Ba₇SnB₆O₁₈ (space group R3̄), at 600 kelvin; r2SCAN meta-GGA; 50% quantile of the κL-weighted phonon frequency distribution for a 100 nm grain size 39 1/cm; 90% quantile of the κL-weighted phonon frequency distribution for a 100 nm grain size 143 1/cm
Ga₂Ca₂Se₂S₃ (space group P3̄m1), at 300 kelvin; r2SCAN+rVV10; 50% quantile of the κL-weighted phonon frequency distribution for a 100 nm grain size 74 1/cm; 90% quantile of the κL-weighted phonon frequency distribution for a 100 nm grain size 138 1/cm
MnP2O7 (space group P21), at 300 K; r2SCAN+U; 50% quantile of the κL-weighted phonon frequency distribution for a 100 nm grain size 100 1/cm; 90% quantile of the κL-weighted phonon frequency distribution for a 100 nm grain size 307 1/cm
MoZn₃N₄ (space group Pmn2₁), at 600 kelvin; r2SCAN meta-GGA; 50% quantile of the κL-weighted phonon frequency distribution for a 100 nm grain size 87 1/cm; 90% quantile of the κL-weighted phonon frequency distribution for a 100 nm grain size 187 1/cm
Zn2SnSiAs4 (space group I-42m), at 600 K; r2SCAN meta-GGA; 50% quantile of the κL-weighted phonon frequency distribution for a 100 nm grain size 59 1/cm; 90% quantile of the κL-weighted phonon frequency distribution for a 100 nm grain size 138 1/cm
CrScSr₃O₆ (space group R3̄c), at 300 kelvin; r2SCAN+U; 50% quantile of the κL-weighted phonon frequency distribution for a 100 nm grain size 117 1/cm; 90% quantile of the κL-weighted phonon frequency distribution for a 100 nm grain size 344 1/cm
Au₂CuPS₄ (space group P1), at 300 kelvin; r2SCAN meta-GGA; 50% quantile of the κL-weighted phonon frequency distribution for a 100 nm grain size 25 1/cm; 90% quantile of the κL-weighted phonon frequency distribution for a 100 nm grain size 71 1/cm
Ta₄FeNiO₁₂ (space group Cmmm), at 300 kelvin; r2SCAN+U; 50% quantile of the κL-weighted phonon frequency distribution for a 100 nm grain size 93 1/cm; 90% quantile of the κL-weighted phonon frequency distribution for a 100 nm grain size 288 1/cm